Calculated properties

| compound | symmetry | functional | remark | max. polar LO freq. [cm^-1] | measured |
|---|---|---|---|---|---|
| RhSF | P3m1, trigonal | r²SCAN and r²SCAN+rVV10 | - | 472 | - |
| α-dysprosium sesquisulfide | - | r²SCAN | - | 345 | - |
| tetrabromophosphonium tribromide | Pnma, orthorhombic | r²SCAN and r²SCAN+rVV10 | - | 483 | - |
| zinc(II) fluoride | Pbcn, orthorhombic | r²SCAN | - | 507 | - |
| CuCd$_2$GaTe$_4$ | I$\bar{4}$2m, tetragonal | r²SCAN and r²SCAN+rVV10 | - | 206 | - |
| CaAuO$_2$ | C2/m, monoclinic | r²SCAN | - | 651 | - |
| cadmium monosulfide | P6$_3$mc, hexagonal | r²SCAN and r²SCAN+rVV10 | - | 301 | CdS (wurtzite, P63mc): zone-centre LO phonon = 305 cm⁻¹ (A1, approximate) |
| SVPO | C2/m, monoclinic | r²SCAN | has imaginary modes | 1080 | - |
| PdB$_2$O$_4$ | I$\bar{4}$2d, tetragonal | r²SCAN | - | 1181 | - |
| barium cobalt niobate | P$\bar{3}$m1, trigonal | r²SCAN+U and HSE06 | - | 787 | - |
| LaCrOS2 | Pnma | r²SCAN and PBEsol+U | - | 586 | - |
| GeMoO$_4$ | I4$_1$md, tetragonal | r²SCAN+U and HSE06 | - | 769 | - |